## CuSrAsF7 (P-1, No. 2)
DFT (r2SCAN) results
remark: the magnetic order is undecided
largest local moment: 0.79 Bohr magnetons
magnetisation μ_0M: 0.08 T
energetic preference for ferromagnetism over the lowest-lying alternative ordering: 0.0 meV per magnetic atom

## MnCaPH (P4/nmm, No. 129)
DFT (r2SCAN) results
largest local moment: 3.58 Bohr magnetons
magnetisation μ_0M: 0.00 T
energetic preference for ferromagnetism over the lowest-lying alternative ordering: -481 meV per magnetic atom